PBEsol+D3(BJ) gives ZnPSe3 in R-3 a unit-cell volume (hexagonal axes) of 641.2 Å³ and a number of formula units Z of 6.
DFT-r2SCAN predicts that ZnPd$_2$Zr in #225 has a unit-cell volume of 260.8 Å³, a number of formula units Z of 4 and a volume per atom of 16.30 Å³.
MACE-MPA-0 (machine-learned potential) predicts that CaSSe4 in Cmcm has a unit-cell volume of 739.5 Å³ and a number of atoms in the cell of 24.
DFT-r2SCAN predicts that Sn$_2$PbSrK$_2$O$_7$ in #143 has a unit-cell volume of 267.3 Å³ and a number of atoms in the cell of 13.
BLYP predicts that TaVCB in #187 has a unit-cell volume of 52.40 Å³ and a number of atoms in the cell of 4.
r2SCAN+rVV10 predicts that Bi$_2$Mg$_2$Ca in #164 has a unit-cell volume (5 atoms) of 148.6 Å³ and a volume per atom of 29.72 Å³.
DFT-r2SCAN predicts that In$_3$Ir$_2$Sc$_3$ in #189 has a unit-cell volume (8 atoms) of 158.0 Å³.
DFT-PBEsol gives FePt in #166 a unit-cell volume (hexagonal axes, 6 atoms) of 81.07 Å³.
DFT-r2SCAN predicts that MgGd$_3$H$_8$ in #221 has a unit-cell volume of 137.6 Å³ and a number of formula units Z of 1.
PET-OMAD-S+D3(BJ) (machine-learned potential) predicts that ordered InP$_{0.6}$As$_{0.4}$ in #44 has a unit-cell volume of 514.3 Å³, a number of atoms in the cell of 20 and a volume per atom of 25.71 Å³.
MS0 predicts that PbRhCl6 in R-3m has a unit-cell volume (hexagonal axes) of 779.8 Å³ and a number of formula units Z of 3.
DFT-PBE predicts that WVN2 in Pmma has a unit-cell volume (8 atoms) of 75.92 Å³.
DFT-PBEsol predicts that Ag2ZnSiSeTe3 in Cm has a unit-cell volume (Z = 2) of 442.0 Å³.
DFT-r2SCAN predicts that LiMgAs in I-4m2 has a unit-cell volume (18 atoms) of 349.9 Å³.
MACE-MPA-0 (machine-learned potential) gives VNbBiTaLi$_4$O$_{12}$ in #146 a unit-cell volume (hexagonal axes) of 658.9 Å³ and a number of formula units Z of 3.
PET-OMat-S (machine-learned potential) predicts that CdSiCTe in R3m has a unit-cell volume (hexagonal axes) of 273.7 Å³ and a number of formula units Z of 3.
DFT-r2SCAN predicts that CaSr$_2$Ba in #225 has a unit-cell volume of 861.3 Å³ and a number of formula units Z of 4.
DFT-r2SCAN predicts that MnCaOS in #36 (remark: not the ground state) has a unit-cell volume (16 atoms) of 294.4 Å³ and a volume per atom of 18.40 Å³.
DFT-PBEsol predicts that Ni$_4$Cu$_5$ in #139 has a unit-cell volume of 195.4 Å³, a number of atoms in the cell of 18 and a volume per atom of 10.85 Å³.
BEEF-vdW gives hcp Au a unit-cell volume of 37.38 Å³ and a number of atoms in the cell of 2.
DFT-PBEsol predicts that Ga$_3$Cu$_2$Sc in #191 has a unit-cell volume (Z = 1) of 91.01 Å³.
r2SCAN+rVV10 predicts that InScSe$_3$ in #166 has a unit-cell volume (hexagonal axes, Z = 12) of 1619 Å³ and a volume per atom of 26.98 Å³.
r2SCAN+rVV10 predicts that LaAcO$_4$ in #12 has a unit-cell volume of 388.8 Å³ and a number of formula units Z of 4.
vdW-DF-cx gives AgCoSb$_4$ in #14 a unit-cell volume (Z = 2) of 274.1 Å³.
DFT-r2SCAN gives Y2Pt in Pnma a unit-cell volume of 302.1 Å³ and a number of formula units Z of 4.
DFT-HSE06 predicts that Ca$_2$SrO$_3$ in #164 has a unit-cell volume (Z = 1) of 89.22 Å³.
DFT-HSE06 predicts that LaTa2Sb(PO4)4(SO4)2 in P1 has a unit-cell volume of 523.9 Å³ and a number of atoms in the cell of 34.
DFT-r2SCAN gives BiHfMg$_{14}$ in #187 a unit-cell volume (Z = 1) of 364.3 Å³.
r2SCAN+D4 predicts that AlGaP$_2$ in #25 has a unit-cell volume of 242.4 Å³ and a number of formula units Z of 3.
DFT-r2SCAN gives GaRuSc in #189 a unit-cell volume (9 atoms) of 145.8 Å³.
DFT-PBEsol predicts that Bi$_2$Sc$_6$SbSe$_3$ in #12 has a unit-cell volume (Z = 2) of 538.4 Å³.
DFT-r2SCAN predicts that TlHo$_3$N in #221 has a unit-cell volume (5 atoms) of 107.7 Å³ and a volume per atom of 21.54 Å³.